## NaSbS<sub>2</sub> (C2/m, no. 12), under biaxial strain of +3% in the (001) plane, other dimensions fixed
PBEsol results
remark: doubtful
strain energy: 12.21 meV atom⁻¹

## UNi<sub>2</sub>SiC (Cmcm, no. 63)
r²SCAN results
zz component of the Ni electric-field-gradient tensor in its principal axis system: -2.63 ×10²¹ V/m²
nickel electric field gradient (EFG) asymmetry parameter: 0.02
abs(C<sub>Q</sub>) for Ni: 10.3 MHz
highest Ni NQR frequency: 5.16 MHz
zz component of the Si electric-field-gradient tensor in its principal axis system: 1.64 ×10²¹ V/m²
silicon electric field gradient (EFG) asymmetry parameter: 0.72

## Nb3Cr3C (Fd-3m)
r²SCAN + spin-orbit coupling results
remark: The undoped crystal's own electrons and holes change the coefficient by 10 μV/K or more up to 10²¹ per cm³ at 300 K, up to 10²¹ at 600 K and up to 10²¹ at 900 K, and the second set's often at heavier doping and lower temperature too. Those values, of which some even have their sign reversed, hang on the overlap, and on giving electrons and holes the same relaxation time. r2SCAN can close a real gap. HSE06 gives these bands no gap
undoped electrical conductivity over relaxation time at 300 K: 23 ×10¹⁸ per Ω m s
undoped electrical conductivity over relaxation time at 600 K: 28 ×10¹⁸ per Ω m s
undoped electrical conductivity over relaxation time at 900 K: 32 ×10¹⁸ per Ω m s

## CaRh<sub>3</sub>Si<sub>2</sub> (P6/mmm, no. 191)
r²SCAN results
Bader partial charge averaged over Ca sites: 1.45 e
Bader partial charge averaged over Rh sites: -0.92 e
Bader partial charge averaged over Si sites: 0.66 e

## Ag<sub>3</sub>HfS<sub>4</sub> (P-43m, no. 215)
r²SCAN+rVV10 results
remark: metallic, and in good metals electrons carry most of the heat
Pugh's ductility index (B/G): 3.21
longitudinal acoustic velocity: 2.82 km s⁻¹
shear wave velocity: 1.32 km s⁻¹
average sound velocity: 1.49 km s⁻¹
Debye characteristic temperature: 147 K
κ<sub>min</sub>: 0.33 W/m-K

## Mg2Si (Fm-3m), +2% biaxial strain in the (111) plane
PBEsol results
strain energy: 6.602 meV atom⁻¹
half-trace of the in-plane stress tensor (compression negative): 2.404 GPa

## Hg2Cd2ZnSe5 (I-4m2), (001) surface, ending in half a plane of Hg over Se and Hg, from the bulk band edges
HSE06 results
VBM depth below vacuum: 5.61 eV

## PdPtGe (F-43m, no. 216)
r²SCAN results
calculated E<sub>gap</sub> with SO coupling: 0.00 eV

## InGa<sub>2</sub>AlN<sub>2</sub>As<sub>2</sub> (Cm, no. 8)
SevenNet-0 (machine-learned potential) results
remark: doubtful: it relaxed to a cell whose proportions differ from the given one's by over 8%
lowest q = 0 optical phonon frequency ν<sub>opt</sub> (minus sign if imaginary): 50.93 cm^-1

## CaCuO2 (Cmcm)
r²SCAN results
one-dimensional r.m.s. amplitude of vibration of calcium atoms at 0 K: 0.047 Å
one-dimensional r.m.s. amplitude of vibration of copper atoms at 0 K: 0.040 Å
one-dimensional r.m.s. amplitude of vibration of oxygen atoms at 0 K: 0.059 Å

## Sr<sub>2</sub>TbAlSe<sub>5</sub> (Cmc2<sub>1</sub>, no. 36), F substituting for Se, on the 4a site, fractional coordinates 0, 0.5, 0.91
r²SCAN+rVV10 with HSE06 band edges results
remark: 4f levels left out
transition level ε(+/0) measured from the VBM: 2.42 eV
transition level ε(+/0) measured down from the CBM: 0.04 eV

## NpSe<sub>2</sub>BrCl (P-1, no. 2)
r²SCAN+rVV10 results
electron effective mass m* (in-plane): 11 m₀
density of states effective mass for electrons: 6.7 m₀
CB effective density of states at 300 K: 4.3e+20 cm⁻³
E(next same-spin CB) − E(lowest CB): 0.01 eV
hole mass: 25 m₀
in-plane hole effective mass m*<sub>h</sub>,∥: 24 m₀

## TaPtGe (P2<sub>1</sub>/m, no. 11)
vdW-DF-cx results
heat of formation: -0.36 eV atom⁻¹

## SrGeP<sub>2</sub> (I-42d, no. 122)
SevenNet-0+D3(BJ) (machine-learned potential) results
remark: doubtful: it relaxed to a cell whose proportions differ from the given one's by over 8%
lowest q = 0 optical phonon frequency ν<sub>opt</sub> (minus sign if imaginary): 51.73 cm^-1

## AlCrRhO6 (P42nm), at 600 K
r²SCAN results
phonon frequency at which cumulative κ<sub>lat</sub> reaches 50% of the total: 97 cm^-1
phonon frequency at which cumulative κ<sub>lat</sub> reaches 90% of the total: 254 cm^-1

## LiF<sub>2</sub>H (R-3m, no. 166), neutral Li vacancy defect, 32-site supercell, all Δμ = 0 relative to the elemental phases
LDA results
remark: doubtful: it includes the strain energy of another functional's geometry
formation energy: 7.64 eV